Simulation summary

La1 Ru1 Sb2 in P4/nmm by r²SCAN+rVV10 -> hull distance 63 meV atom⁻¹, atomization energy per atom 4.94 eV/atom, N(EF) 0.43 per eV per atom, Sommerfeld parameter γ from the bare DOS at EF 4.00 mJ/(mol K²), volumetric mass density 8.02 g/cm³, E_form (SOC) -0.808 eV/atom
Ti5VS10 in P-1 by r²SCAN -> hull distance 2 meV atom⁻¹, atomization energy per atom 5.15 eV/atom, N(EF) 0.34 per eV per atom, Sommerfeld parameter γ from the bare DOS at EF 13.0 mJ/(mol K²), volumetric mass density 3.43 g/cm³
Zr2Rh5In in Pbam by r²SCAN -> hull distance 0.0 meV atom⁻¹, atomization energy per atom 5.95 eV/atom, N(EF) 0.59 per eV per atom, Sommerfeld parameter γ from the bare DOS at EF 11.20 mJ/(mol K²), volumetric mass density 10.55 g/cm³
Ac1 Ga1 in Cmcm by r²SCAN -> hull distance 0.0 meV atom⁻¹, atomization energy per atom 3.80 eV/atom, N(EF) 0.53 per eV per atom, Sommerfeld parameter γ from the bare DOS at EF 2.48 mJ/(mol K²), volumetric mass density 7.94 g/cm³, E_form (SOC) -0.622 eV/atom
Ba1 Ca2 Sr1 Zn1 in P4/mmm by r²SCAN -> hull distance 69 meV atom⁻¹, atomization energy per atom 1.94 eV/atom, N(EF) 0.92 per eV per atom, Sommerfeld parameter γ from the bare DOS at EF 10.85 mJ/(mol K²), volumetric mass density 2.71 g/cm³
Ag4 Ba1 Ga2 in Cmmm by r²SCAN -> hull distance 25 meV atom⁻¹, atomization energy per atom 2.97 eV/atom, N(EF) 0.37 per eV per atom, Sommerfeld parameter γ from the bare DOS at EF 6.02 mJ/(mol K²), volumetric mass density 7.73 g/cm³
SrNiSiN in P4/nmm by r²SCAN -> hull distance 42 meV atom⁻¹, atomization energy per atom 4.88 eV/atom, N(EF) 0.34 per eV per atom, Sommerfeld parameter γ from the bare DOS at EF 3.20 mJ/(mol K²), volumetric mass density 5.05 g/cm³
Cr3 Fe9 Y1 in Imm2 by r²SCAN -> hull distance 96 meV atom⁻¹, atomization energy per atom 4.26 eV/atom, N(EF) 0.43 per eV per atom, Sommerfeld parameter γ from the bare DOS at EF 13.3 mJ/(mol K²), volumetric mass density 7.02 g/cm³
C2 Cr4 Ga1 P1 in P-6m2 by r²SCAN -> hull distance 43 meV atom⁻¹, atomization energy per atom 4.59 eV/atom, N(EF) 0.54 per eV per atom, Sommerfeld parameter γ from the bare DOS at EF 10.16 mJ/(mol K²), volumetric mass density 6.01 g/cm³
Cl6 Te4 U1 in C2/m by r²SCAN+rVV10 -> hull distance 31 meV atom⁻¹, atomization energy per atom 3.34 eV/atom, N(EF) 0.48 per eV per atom, Sommerfeld parameter γ from the bare DOS at EF 12.3 mJ/(mol K²), volumetric mass density 4.29 g/cm³, E_form (SOC) -1.169 eV/atom
LaScRh in P4/nmm by r²SCAN -> hull distance 53 meV atom⁻¹, atomization energy per atom 5.13 eV/atom, N(EF) 1.14 per eV per atom, Sommerfeld parameter γ from the bare DOS at EF 8.07 mJ/(mol K²), volumetric mass density 6.63 g/cm³
La4Pt3Cu in Pm by r²SCAN -> hull distance 3 meV atom⁻¹, atomization energy per atom 5.59 eV/atom, N(EF) 0.82 per eV per atom, Sommerfeld parameter γ from the bare DOS at EF 15.52 mJ/(mol K²), volumetric mass density 9.90 g/cm³, E_form (SOC) -0.980 eV/atom
NbW5Mo6 in Immm by r²SCAN -> hull distance 0.0 meV atom⁻¹, atomization energy per atom 6.72 eV/atom, N(EF) 0.44 per eV per atom, Sommerfeld parameter γ from the bare DOS at EF 12.5 mJ/(mol K²), volumetric mass density 13.82 g/cm³, E_form (SOC) -0.038 eV/atom
Cr4 Ni1 Se8 Zn1 in F-43m by r²SCAN -> hull distance 5 meV atom⁻¹, atomization energy per atom 3.66 eV/atom, N(EF) 0.05 per eV per atom, Sommerfeld parameter γ from the bare DOS at EF 1.7 mJ/(mol K²), volumetric mass density 5.58 g/cm³
TiPt2Zn in Pmmn by r²SCAN -> hull distance 0.0 meV atom⁻¹, atomization energy per atom 5.28 eV/atom, N(EF) 0.35 per eV per atom, Sommerfeld parameter γ from the bare DOS at EF 3.28 mJ/(mol K²), volumetric mass density 14.2 g/cm³, E_form (SOC) -0.882 eV/atom
BaLaMnSe4 in Cmcm by r²SCAN+rVV10 -> hull distance 112 meV atom⁻¹, atomization energy per atom 4.69 eV/atom, N(EF) 0.15 per eV per atom, Sommerfeld parameter γ from the bare DOS at EF 2.52 mJ/(mol K²), volumetric mass density 5.74 g/cm³